Simulation summary

At the HSE06 level, the strontium 3d5/2 core state in ordered Ba0.875Sr0.125TiO3 (I4mm) shows a binding energy relative to the valence band maximum of 129.90 eV.